| Formula | Symmetry | Theory | Result |
|---|---|---|---|
| tetragonal Li3Pd4Ge | I4/mmm | DFT (r2SCAN) | N(E_F) 0.28 per eV per atom |
| MgMn4O4F6 | P1 | r²SCAN+U | elastic tensor component C24 2.3 GPa; elastic tensor component C25 4.3 GPa; elastic tensor component C26 2.6 GPa; elastic tensor component C34 38.7 GPa; elastic tensor component C35 5.8 GPa; elastic tensor component C36 -7.4 GPa |